rock-salt mercuric selenide (No. 225) by r2SCAN => Hg 5d orbital occupancy per atom 9.9, occupied Hg 5d band center relative to the Fermi level -6.67 eV, Se 4p orbital occupancy per atom 4.9, occupied Se 4p band center relative to the Fermi level -2.58 eV
Sc₃CSbN (No. 164) by r2SCAN => Sb 5p orbital occupancy per atom 3.6, occupied Sb 5p band center relative to the Fermi level -3.36 eV, N 2p orbital occupancy per atom 4.3, occupied N 2p band center relative to the Fermi level -4.25 eV
Rb₂NiWS₄ (No. 70) by r²SCAN+rVV10 => Rb 4p orbital occupancy per atom 6.0, VBM-referenced center of mass of the occupied Rb 4p partial DOS -11.54 eV, Ni 3d orbital occupancy per atom 8.8, VBM-referenced center of mass of the occupied Ni 3d partial DOS -1.41 eV, W 5d orbital occupancy per atom 4.8, S 3p orbital occupancy per atom 4.7
KFe₃Cl₁₂ (No. 161) by r²SCAN+U+rVV10 => K 3p orbital occupancy per atom 6.0, occupied K 3p band center relative to the Fermi level -11.42 eV, Fe 3d orbital occupancy per atom 5.8, occupied Fe 3d band center relative to the Fermi level -5.32 eV, Cl 3p orbital occupancy per atom 5.4, occupied Cl 3p band center relative to the Fermi level -1.65 eV
Y6C2OSe3 (C2/m) by r2SCAN => Se 4p orbital occupancy per atom 4.6, occupied Se 4p band center relative to the Fermi level -4.48 eV
Ca3Ag2Ge4 (C2/m) by r2SCAN => Ag 4d orbital occupancy per atom 9.8, occupied Ag 4d band center relative to the Fermi level -5.36 eV, Ge 4s orbital occupancy per atom 1.6, occupied Ge 4s band center relative to the Fermi level -8.68 eV, Ge 4p orbital occupancy per atom 3.5, occupied Ge 4p band center relative to the Fermi level -2.65 eV
MnRu5Al6 (Cmmm) by r2SCAN => Mn 3d orbital occupancy per atom 5.6, occupied Mn 3d band center relative to the Fermi level -2.95 eV, Ru 4d orbital occupancy per atom 7.7, occupied Ru 4d band center relative to the Fermi level -2.17 eV, Al 3p orbital occupancy per atom 2.0, occupied Al 3p band center relative to the Fermi level -3.77 eV
GaCrRhO₆ (No. 102) by r2SCAN => Ga 4s orbital occupancy per atom 0.5, occupied Ga 4s band center relative to the Fermi level -6.51 eV, Ga 4p orbital occupancy per atom 0.7, occupied Ga 4p band center relative to the Fermi level -4.84 eV, Cr 3d orbital occupancy per atom 3.9, occupied Cr 3d band center relative to the Fermi level -3.28 eV
Y₂Ni₁₆Ga (No. 160) by r2SCAN => Ga 4p orbital occupancy per atom 2.6, occupied Ga 4p band center relative to the Fermi level -4.50 eV
La₅Au₄Zn (No. 123) by r2SCAN => La 5d orbital occupancy per atom 2.3, occupied La 5d band center relative to the Fermi level -2.19 eV, La 4f orbital occupancy per atom 0.2, occupied La 4f band center relative to the Fermi level -1.83 eV, Au 5d orbital occupancy per atom 9.6, occupied Au 5d band center relative to the Fermi level -4.84 eV
Cu₂InSeS₂ (No. 9) by r2SCAN => Cu 3d orbital occupancy per atom 9.6, occupied Cu 3d band center relative to the Fermi level -2.20 eV, In 5s orbital occupancy per atom 1.0, occupied In 5s band center relative to the Fermi level -6.68 eV, In 5p orbital occupancy per atom 1.5, Se 4p orbital occupancy per atom 4.7
YMnCoGe₂ (No. 119) by r2SCAN => Y 4d orbital occupancy per atom 2.2, occupied Y 4d band center relative to the Fermi level -2.77 eV, Mn 3d orbital occupancy per atom 5.7, occupied Mn 3d band center relative to the Fermi level -3.11 eV, Co 3d orbital occupancy per atom 7.9, occupied Co 3d band center relative to the Fermi level -2.05 eV